DFT results

We ran r²SCAN on alpha-ZnP₂O₆ and found that its unit-cell volume (Z = 4) is 409.0 Å³.
When tetragonal NiCo₅Cr₂ (I4/mmm, tetragonal) is calculated with r2SCAN+rVV10, the unit-cell volume is 174.6 Å³, the number of formula units Z is 2 and the volume per atom is 10.91 Å³.
We ran r²SCAN on monoclinic V₂GeAs (P2₁/m, monoclinic) and found that its cell volume V is 127.7 Å³, its number of atoms in the cell is 8 and its volume per atom is 15.96 Å³.
We ran GGA-PBE on orthorhombic VTiSi₄ (F222, orthorhombic) and found that its cell volume (24 atoms) is 324.5 Å³.
When monoclinic GdCd₄O₁₀B₃ (Cm, monoclinic) is calculated with r²SCAN, the volume of the conventional unit cell is 433.1 Å³ and the number of formula units Z is 2.
When hexagonal NiGd₂P₂ (P6₃/mmc, hexagonal) is calculated with PBE+U, the unit cell volume (10 atoms) is 198.3 Å³.
When BiInO3 (I4/m) is calculated with r²SCAN, the unit cell volume (40 atoms) is 691.6 Å³.
When CaPt2Zn5 (Immm) is calculated with r²SCAN, the conventional cell volume (Z = 2) is 282.2 Å³.
When orthorhombic Y₃LaP₄ (Cmmm, orthorhombic) is calculated with r²SCAN, the unit cell volume (16 atoms) is 387.0 Å³ and the volume per atom is 24.19 Å³.
When monoclinic Pu₂CeRb₃Te₆ (C2/m, monoclinic) is calculated with r2SCAN+rVV10, the unit cell volume (Z = 2) is 934.8 Å³ and the volume per atom is 38.95 Å³.
We ran SOGGA11 on YNiCuZn (R3m) and found that its unit cell volume (hexagonal axes, 12 atoms) is 222.4 Å³.
When orthorhombic ScSbS₃ (Pnma, orthorhombic) is calculated with r2SCANh, the cell volume (20 atoms) is 443.6 Å³.
When AlInP2 (Cm) is calculated with PET-OMAD-S (machine-learned potential), the unit-cell volume is 546.1 Å³ and the number of formula units Z is 6.
When triclinic TaZr₄ (P1̄, triclinic) is calculated with GGA-PBEsol, the unit cell volume (Z = 1) is 105.3 Å³.
We ran GGA-PBEsol on hexagonal InN and found that its cell volume (Z = 2) is 63.40 Å³ and its volume per atom is 15.85 Å³.
We ran GGA-PBE on rhombohedral In₅P₂Sb₃ (R3m, rhombohedral) and found that its unit cell volume (hexagonal axes) is 969.2 Å³ and its number of formula units Z is 3.
We ran GGA-PBEsol on monoclinic Ga₅BN₅P (Cm, monoclinic) and found that its volume of the unit cell is 277.9 Å³, its number of atoms in the cell is 24 and its volume per atom is 11.58 Å³.
When zincblende MnO is calculated with HISS, the unit cell volume (Z = 4) is 109.1 Å³.
We ran optB88-vdW on orthorhombic Pt₇Si₄ (Imm2, orthorhombic) and found that its unit cell volume (Z = 2) is 337.3 Å³.
When GeSi9C2 (P3m1) is calculated with r2SCAN+rVV10, the unit cell volume is 215.4 Å³ and the number of formula units Z is 1.
When orthorhombic Hf₂ZrS (Cmcm, orthorhombic) is calculated with HSE, the cell volume V (16 atoms) is 303.9 Å³.
When rhombohedral MgS₂ (R3̄m, rhombohedral) is calculated with GGA-PBE, the volume of the conventional unit cell (hexagonal axes) is 193.9 Å³ and the number of formula units Z is 3.
When SrTe2O7 (P2/c) is calculated with r²SCAN, the unit cell volume is 274.6 Å³, the number of atoms in the cell is 20 and the volume per atom is 13.73 Å³.
We ran GGA-PBEsol on monoclinic GaRe₂C (C2/m, monoclinic) and found that its volume of the unit cell (Z = 4) is 198.5 Å³.
We ran GGA-PBEsol on monoclinic Al₅Ga₂N₇ (C2/m, monoclinic) and found that its unit-cell volume is 241.0 Å³ and its number of atoms in the cell is 28.
We ran r²SCAN on hexagonal Nb₅Ti₅Ge₆ (P6̄, hexagonal) and found that its unit cell volume (16 atoms) is 263.7 Å³ and its volume per atom is 16.48 Å³.
We ran HSEsol on monoclinic Sc₆Si₂GeSe₃ (C2/m, monoclinic) and found that its conventional cell volume is 481.2 Å³, its number of atoms in the cell is 24 and its volume per atom is 20.05 Å³.
We ran MACE-MPA-0 (machine-learned potential) on tetragonal AuZr₈ (I4/mmm, tetragonal) (remark: doubtful: it relaxed to a cell whose proportions differ from the given one's by over 8%) and found that its cell volume V is 402.2 Å³, its number of atoms in the cell is 18 and its volume per atom is 22.34 Å³.
When rhombohedral Ta₂CuLiO₆ (R3, rhombohedral) is calculated with r²SCAN, the volume of the conventional unit cell (hexagonal axes) is 323.1 Å³ and the number of formula units Z is 3.
We ran vdW-DF3-opt2 on trigonal ZnCdMg₄O₆ (P3̄m1, trigonal) and found that its cell volume (Z = 1) is 121.6 Å³ and its volume per atom is 10.14 Å³.
When tetragonal AlGa₂NAs₂ (I4̄m2, tetragonal) is calculated with r²SCAN, the cell volume is 221.3 Å³ and the number of formula units Z is 2.
When stannite HgCu₂SiTe₄ is calculated with HSE, the unit cell volume is 451.4 Å³, the number of atoms in the cell is 16 and the volume per atom is 28.21 Å³.